r2SCAN predicts that calcium ferrite-type Al2MgO4 (Pnma, #62) has a specific heat at 300 K of 0.847 J/(g K).
r2SCAN predicts that ZrHfO4 (P21, #4) has a specific heat at 300 K of 0.343 J/(g K).